DFT results

Formula  Symmetry  Case  Theory  Remark  Result
Ni5AlTe2  I4/mmm  -  r²SCAN+rVV10  -  shear modulus μ 34.5 GPa; elastic modulus 83.8 GPa; Poisson's ratio ν 0.22; mass density 7.44 g cm⁻³; hydrostatic bulk modulus 46.5 GPa; A_U 1.6
Y3Ge4  Cmcm  -  r²SCAN  -  bulk modulus B 80 GPa
Ag2Al2Se3S  C2  -  r²SCAN with HSE06 band edges  -  p-type Fermi-level pinning energy relative to the valence band maximum -0.06 eV; n-type pinning energy below the conduction band minimum 0.87 eV
amorphous aluminum-oxygen (40 at.% Al and 60 at.% O)  -  electrons trapped by the film itself, mean across sites  HSE06  this method failed its lab check; a learned potential made the glass  effective correlation energy U for charge state -1 -0.82 eV
Cs2NaGa3F12  R-3m  -  r²SCAN  -  energy above the hull (EAH) 0.0 meV atom⁻¹; E_coh per atom 4.23 eV per atom; mass density 4.27 g cm⁻³
Ti4AuC2P  P-6m2  -  r²SCAN  -  C-site field-gradient asymmetry parameter 0.00; phosphorus electric field gradient (V_zz) -3.60 ×10²¹ V/m²; P-site field-gradient asymmetry parameter 0.00
Ba2ZnN2  I4/mmm  Ba vacancy  HSE06  further charges may be stable  transition level ε(2+/2-) measured from the VBM 0.76 eV; transition level ε(2+/2-) measured down from the CBM 0.51 eV
Rb2NbS3  P-1  -  r²SCAN with spin–orbit coupling  -  SOC-corrected r2SCAN band gap 1.23 eV
Zr2Ti3Ir  P6_3/mmc  -  r²SCAN  -  interband ε_2 averaged over 800–2500 nm 58
Hf4Ru5Ga  P4/mmm  -  r²SCAN  -  ρλ product along the least favorable axis 34.8 ×10⁻¹⁶ Ω m²
a-AlO1.09N0.27/monolayer WSe2 heterojunction  -  -  r²SCAN with hybrid band edges  a learned potential made the glass; this method failed its lab check  conduction band discontinuity (AlO1.09N0.27 relative to WSe2) 1.09 eV; valence band discontinuity (barrier for holes) 3.073 eV
Ge3TeSe2  Cmc2_1  -  r²SCAN+rVV10 shifted to the HSE06 gap  -  a-axis refractive index at 589 nm 3.40; index of refraction for b-polarized light (589 nm) 3.23; refractive index at 589 nm for light polarized along c 7.98
CrAl  Fd-3m  Mn on the Cr site (Mn_Cr), sublattice concentration 1/16  PBEsol+DMFT  -  largest lasting magnetic moment of any d shell in the paramagnetic regime 0.707 Bohr magnetons; largest unscreened (instantaneous) d-shell local moment 2.268 Bohr magnetons
Mg2GeSi  Amm2  -  r²SCAN-L  -  heat of formation -0.01 eV per atom
FeIrZn  Cmcm  -  r²SCAN with spin–orbit coupling  -  Fe orbital moment for magnetization along the c axis 0.076 Bohr magnetons
MnFe3Te4  Cm  temp. 300 K  r²SCAN  -  50% thermal conductivity accumulation frequency 27 cm^-1; 90% thermal conductivity accumulation frequency 48 cm^-1